{"compound": "AgCu2Al", "space_group": "No. 40", "method": "r2SCAN", "volume of the unit cell (16 atoms) [Å³]": 218.5}
{"compound": "Fe7Pb7F34", "space_group": "C2/m", "method": "MACE-MPA-0 (machine-learned potential)", "remark": "not the ground state", "unit cell volume [Å³]": 1481, "number of formula units Z": 2, "volume per atom [Å³]": 15.42}
{"compound": "C5H4ClIN4O", "space_group": "P21/c", "method": "r2SCAN+rVV10", "unit-cell volume [Å³]": 786.6, "number of formula units Z": 4}
{"compound": "KMgSb", "space_group": "No. 194", "method": "HSE06", "conventional cell volume (Z = 2) [Å³]": 209.3, "volume per atom [Å³]": 34.89}
{"compound": "B6N3SbP2", "space_group": "P31m", "method": "GFN1-xTB (tight binding)", "unit cell volume [Å³]": 120.3, "number of formula units Z": 1, "volume per atom [Å³]": 10.02}
{"compound": "GeSb2Se2Te2", "space_group": "No. 160", "method": "rev-vdW-DF2", "conventional cell volume (hexagonal axes, Z = 3) [Å³]": 598.2}
{"compound": "hcp Sc", "method": "r2SCAN", "cell volume (2 atoms) [Å³]": 49.90, "volume per atom [Å³]": 24.95}
{"compound": "CsTa(PO4)2", "space_group": "No. 12", "method": "r2SCAN", "conventional cell volume [Å³]": 406.8, "number of atoms in the cell": 24}
{"compound": "Zr3Zn", "space_group": "No. 139", "method": "PBEsol", "conventional cell volume [Å³]": 158.4, "number of formula units Z": 2}
{"compound": "YPt5", "space_group": "No. 216", "method": "optPBE-vdW", "volume of the unit cell (24 atoms) [Å³]": 431.1}
{"compound": "K3Cr2P3S12", "space_group": "P21/c", "method": "optB88-vdW", "remark": "it relaxed far from the starting structure", "unit cell volume (Z = 4) [Å³]": 2059}
{"compound": "C15 HfV2", "space_group": "No. 227", "method": "r2SCAN", "unit cell volume (24 atoms) [Å³]": 398.9, "volume per atom [Å³]": 16.62}
{"compound": "LiMgPdSn", "space_group": "No. 216", "method": "PET-OMAD-S (machine-learned potential)", "unit-cell volume [Å³]": 265.2, "number of formula units Z": 4, "volume per atom [Å³]": 16.58}
{"compound": "MgTi4Co5", "space_group": "No. 123", "method": "PBEsol", "unit cell volume [Å³]": 127.8, "number of atoms in the cell": 10, "volume per atom [Å³]": 12.78}
{"compound": "CuAu-ordered InGaP2", "space_group": "P-4m2", "method": "RPBE", "unit cell volume [Å³]": 97.42, "number of atoms in the cell": 4}
{"compound": "BaMnSnS4", "space_group": "No. 43", "method": "r2SCAN+rVV10", "volume of the unit cell [Å³]": 6057, "number of atoms in the cell": 224}